Formula; Space group; Theory; B0 [GPa]
ZrCuSn; P63mc; r²SCAN+rVV10; 117
Hf8N5; P-4m2; r²SCAN; 213
Y2RhPt3Al4; P-4m2; r²SCAN; 140
RhTe6Br3; R-3c; r²SCAN+rVV10; 23
Ca3Tm12H4O12F14; P-3m1; r²SCAN; 115
Nd3Tl; Pm-3m; r²SCAN; 41
K2BaPbBi2; Pmc2_1; r²SCAN+rVV10; 22
Dy4CoCd; F-43m; r²SCAN; 61